First-principles data

We ran r2SCAN on Ir₄P₂SnSr (P4/mmm, No. 123) and found that its convex hull distance ΔE_hull is 60 meV/atom, its cohesive energy (E_coh) is 5.69 eV atom⁻¹, its total DOS at the Fermi energy is 0.32 per eV per atom, its γ_band is 6.00 mJ/(mol K²), its mass density is 11.64 g/cm3 and its formation energy per atom including spin-orbit coupling is -0.623 eV atom⁻¹. We ran r2SCAN on F₃PdTl (Pm3̄m, No. 221) and found that its phonon contribution to the entropy (T = 50 K) is 37.5 J/(mol K), its phonon contribution to the entropy (T = 100 K) is 83.0 J/(mol K), its phonon contribution to the entropy (T = 200 K) is 148.0 J/(mol K), its phonon contribution to the entropy (T = 298 K) is 192.0 J/(mol K), its phonon contribution to the entropy (T = 600 K) is 275.5 J/(mol K) and its phonon contribution to the entropy (T = 1000 K) is 338.0 J/(mol K).